First-principles data

MgF2 [Pbcn] was studied in DFT (PBEsol), where its volume of the conventional unit cell (Z = 4) equals 130.1 Å³ and its volume per atom equals 10.84 Å³.
Ga2Se3 [No. 8] was studied in PET-MAD-S 1.6 (machine-learned potential), where its volume of the conventional unit cell equals 557.6 Å³ and its number of formula units Z equals 4.
Within MACE-MPA-0 (machine-learned potential), NiPtF6 [No. 148] is found to have a volume of the conventional unit cell (hexagonal axes) of 308.5 Å³, a number of atoms in the cell of 24 and a volume per atom of 12.85 Å³.
Within LDA+U, LaSn2O6 [No. 121] is found to have a volume of the conventional unit cell (18 atoms) of 253.4 Å³.
HfWO5 [No. 8] was studied in r2SCAN meta-GGA, where its volume of the conventional unit cell (Z = 2) equals 198.8 Å³.
Within DFT (PBE), face-centered cubic Nb is found to have a volume of the conventional unit cell of 74.67 Å³ and a number of atoms in the cell of 4.
ZnTa2N4 [Fd-3m] was studied in rev-vdW-DF2+U, where its volume of the conventional unit cell equals 663.7 Å³ and its number of formula units Z equals 8.
RbKNb2O6 [No. 38] was studied in HSE06 hybrid DFT, where its volume of the conventional unit cell (20 atoms) equals 267.1 Å³.
Within r²SCAN+D4, zavaritskite (BiOF) [P4/nmm] is found to have a volume of the conventional unit cell (6 atoms) of 86.22 Å³.
Within PET-MAD-S 1.6 (machine-learned potential), Ba2SeH2 [No. 139] is found to have a volume of the conventional unit cell (10 atoms) of 241.6 Å³.
Within r2SCAN meta-GGA, Cs6AuBiF [No. 216] is found to have a volume of the conventional unit cell of 1748 Å³ and a number of atoms in the cell of 36.
Ba3Zr2O7 [I4/mmm] was studied in optB88-vdW, where its volume of the conventional unit cell equals 396.2 Å³, its number of formula units Z equals 2 and its volume per atom equals 16.51 Å³.
Within MS-B86bl, CaAu5 [No. 191] is found to have a volume of the conventional unit cell of 121.9 Å³ and a number of atoms in the cell of 6.
TiRhPdGa [No. 216] was studied in DFT-LDA, where its volume of the conventional unit cell equals 222.9 Å³, its number of formula units Z equals 4 and its volume per atom equals 13.93 Å³.
Co3Pt4Cu5 [P3m1] was studied in EAM (force field), where its volume of the conventional unit cell (Z = 1) equals 153.0 Å³ and its volume per atom equals 12.75 Å³.
Within MACE-MPA-0 (machine-learned potential), Ca3Zn2Si4 [No. 12] is found to have a volume of the conventional unit cell (18 atoms) of 378.1 Å³.